DFT results

Q: What does DFT-PBEsol give for ReAgKBr5Cl [No. 1] (remark: another spin order may be lower)?
A: The net moment is 3.00 μB/formula unit.

Task: estimate the DFT-r2SCAN result for Ni14GeSi [No. 123].
Answer: net moment 7.64 μB/formula unit

Q: What does DFT-PBE give for VWO4 [No. 14]?
A: The net moment is 2.29 μB/formula unit.

Task: estimate the DFT-r2SCAN result for Fe4Ba2CP3 [No. 38].
Answer: net moment 0.00 μB/formula unit

Q: What does DFT-r2SCAN give for RbMn8As4Te2 [I4/mmm]?
A: The net moment is 0.00 μB/formula unit.

Q: What does r2SCAN+rVV10 give for YCa2S3 [No. 164]?
A: The net moment is 0.00 μB/formula unit.

Task: estimate the DFT (LDA) result for NiPdFeMn [No. 99] (remark: doubtful: it relaxed to a cell whose proportions differ from the given one's by over 8%; another spin order may be lower).
Answer: net moment 4.84 μB/formula unit

Task: estimate the vdW-DF2 result for Ni2Pd3PtFe2 [No. 38] (remark: another spin order may be lower).
Answer: net moment 9.19 μB/formula unit

Task: estimate the r2SCAN+rVV10 result for HfCsOF3 [No. 47].
Answer: net moment 0.00 μB/formula unit

Q: What does LDA (VWN) give for V5CuFe4 [P4/mmm]?
A: The net moment is 0.00 μB/formula unit.

Task: estimate the HSE03 result for Cu3Pt2Co2 [No. 12] (remark: another spin order may be lower).
Answer: net moment 4.79 μB/formula unit

Task: estimate the DFT-r2SCAN result for FeMn2Ca3O9 [No. 156] (remark: another spin order may be lower).
Answer: net moment 4.00 μB/formula unit

Q: What does DFT-HSE06 give for Mo4InO6 [No. 127]?
A: The net moment is 1.00 μB/formula unit.

Task: estimate the DFT-r2SCAN result for Pt2BaO4 [No. 2].
Answer: net moment 0.08 μB/formula unit

Q: What does DFT-r2SCAN give for Ga3LaO3 [No. 164]?
A: The net moment is 0.00 μB/formula unit.

Q: What does DFT-PBEsol give for ScY2Si2 [No. 127]?
A: The net moment is 0.00 μB/formula unit.

Task: estimate the DFT-r2SCAN result for Co2Fe2MgY [No. 44].
Answer: net moment 7.28 μB/formula unit

Task: estimate the TM result for CoRbO6Br [No. 149] (remark: another spin order may be lower).
Answer: net moment 1.00 μB/formula unit

Task: estimate the r2SCAN+rVV10 result for RuCl2F [No. 71].
Answer: net moment 1.0 μB/formula unit

Q: What does r2SCAN+U give for TiMnMgO4 [No. 74]?
A: The net moment is 0.00 μB/formula unit.

Q: What does DFT-r2SCAN give for Mg29Ag2GeO32 [No. 65]?
A: The net moment is 0.00 μB/formula unit.

Q: What does r2SCAN+U give for Rb4SrPu3O12 [Im-3m]?
A: The net moment is 6.0 μB/formula unit.

Q: What does DFT-r2SCAN give for OsUNaO6 [No. 8]?
A: The net moment is 0.00 μB/formula unit.

Q: What does r2SCAN+D4 give for BiLiSI2 [No. 156]?
A: The net moment is 0.00 μB/formula unit.